Calculated properties

We ran r2SCAN+rVV10 on thallium lead fluoride (TlPbF₃) in P4/nmm and found that its formation energy is -2.29 eV atom⁻¹. We ran r2SCAN+rVV10 on rubidium gold oxide (RbAuO₂) in Cmcm and found that its formation energy is -0.90 eV atom⁻¹. We ran DFT (PBE) on nickel chloride (NiCl₃) in Fdd2 and found that its formation energy is -0.52 eV atom⁻¹. We ran r2SCANh on lanthanum beryllium hydride (La₂Be₃H₁₂) in Im-3m and found that its formation energy is -0.25 eV atom⁻¹. When zinc tungsten oxide (Zn₂W₃O₈) in P6₃mc is calculated with DFT (r2SCAN), the formation energy is -1.98 eV atom⁻¹. When LuPtP in P-6m2 is calculated with DFT (r2SCAN), the formation energy is -1.42 eV atom⁻¹. When lithium gold sulfide (Li₃AuS₂) in Ibam is calculated with r2SCAN+D4, the formation energy is -1.17 eV atom⁻¹. We ran DFT (r2SCAN) on Cd2ZnSi2O7 in P-421m and found that its formation energy is -2.18 eV atom⁻¹. When bismuth iron oxide (BiFeO₃) in Pbam is calculated with r2SCAN+U, the formation energy is -1.51 eV atom⁻¹. We ran r2SCAN+U on sodium manganese oxide (Na₃Mn₂O₅) in P-1 and found that its formation energy is -1.95 eV atom⁻¹. We ran DFT (r2SCAN) on AlVO4 in P3121 and found that its formation energy is -2.83 eV atom⁻¹. When silver cadmium antimonide (AgCdSb) in F-43m is calculated with r2SCAN+rVV10, the formation energy is 0.01 eV atom⁻¹.